{"compound": "Cs4PdPtH4", "space_group": "No. 65", "method": "DFT-r2SCAN", "unit cell volume [Å³]": 533.6, "number of atoms in the cell": 20, "volume per atom [Å³]": 26.68}
{"compound": "CuGaAl", "space_group": "I4mm", "method": "rVV10", "unit cell volume [Å³]": 92.04, "number of atoms in the cell": 6}
{"compound": "W6Ni7", "space_group": "No. 166", "method": "DFT-r2SCAN", "unit cell volume (hexagonal axes) [Å³]": 496.1, "number of formula units Z": 3, "volume per atom [Å³]": 12.72}
{"compound": "In2ZrBr6", "space_group": "No. 128", "method": "vdW-DF-cx", "volume of the unit cell (Z = 2) [Å³]": 557.5, "volume per atom [Å³]": 30.97}
{"compound": "ScIrCoSn", "space_group": "No. 216", "method": "DFT-PBEsol", "unit cell volume [Å³]": 248.9, "number of atoms in the cell": 16}
{"compound": "Na2ZnGeTe4", "space_group": "No. 82", "method": "DFT-HSE06", "unit cell volume [Å³]": 545.6, "number of atoms in the cell": 16}
{"compound": "diamond cubic Si", "method": "DFT (LDA)", "unit cell volume (8 atoms) [Å³]": 159.6, "volume per atom [Å³]": 19.95}
{"compound": "ordered SrHf0.5Ti0.5O3", "space_group": "No. 87", "method": "MACE-MPA-0 (machine-learned potential)", "unit cell volume [Å³]": 261.7, "number of atoms in the cell": 20}